Computed values

Compound, Space group, Theory, Remark, Result
tetragonal Sn₂RuZr₅, I4/mcm, r2SCAN+rVV10, the magnetic order is undecided, largest atomic moment 0.10 μB; magnetisation 0.06 T; size of the spin polarisation at Fermi level 7 %; lead of parallel spins over the best other order 2 meV per magnetic atom
orthorhombic IrI₂F₂, Cmmm, optB86b-vdW, -, density 7.91 g/cm³; energy above competing phases -43 meV/atom; states at Fermi level 0.29 per eV per atom